| Formula | Symmetry | Method | Result |
|---|---|---|---|
| NaHgI3 | C2/m | PET-OMat-S (machine-learned potential) | conventional cell volume 854.7 Å³; number of atoms in the cell 20; volume per atom 42.74 Å³ |
| TiIr7 | Fm-3m | DFT (r2SCAN) | conventional cell volume 455.0 Å³; number of formula units Z 4 |
| Cs3RbK2Bi2 | P3m1 | DFT (r2SCAN) | conventional cell volume 421.1 Å³; number of atoms in the cell 8 |
| hexagonal VSi2 | - | DFT (PBEsol) | conventional cell volume 112.2 Å³; number of atoms in the cell 9; volume per atom 12.47 Å³ |
| V7Co | I4/mmm | MEAM (force field) | conventional cell volume 212.1 Å³; number of formula units Z 2; volume per atom 13.26 Å³ |
| TiNbPd4 | Pmmm | PET-OMAD-S (machine-learned potential) | conventional cell volume (6 atoms) 90.11 Å³ |
| Sc2PbHfO6 | R3 | SevenNet-0 (machine-learned potential) | conventional cell volume (hexagonal axes, 30 atoms) 400.3 Å³; volume per atom 13.34 Å³ |
| Cs2ZrCl6 | Fm-3m | DFT (PBE) | conventional cell volume 1240 Å³; number of formula units Z 4 |